[r2SCAN] Cd4ZnGe2Te7 (P3m1): D_calc = 5.75 g/cm³, E_compound − E_competing phases = 53 meV/atom, atomisation energy per atom = 2.47 eV atom⁻¹
[AM05] chromium nitride (I4/mmm, #139): net magnetic moment μ = 0.00 μB per atom
[SG4] Mg-Sc-Sn compound Mg₂ScSn (P4/mmm, #123), +2.4% (001) biaxial strain: mean density of states in a window of roughly ±0.2 eV centred on EF = 0.395 states/eV per atom, mean carrier speed at the Fermi energy = 6.206 10⁵ m/s, strain energy per atom = 10.29 meV/atom, avg. in-plane stress (+ = tension) = 3.093 GPa
[r²SCAN+rVV10] potassium gold uranium selenide (K₂Au₂USe₄) (C2/m, #12): hull distance = 47 meV/atom, atomisation energy per atom = 3.97 eV atom⁻¹, D_calc = 7.29 g/cm³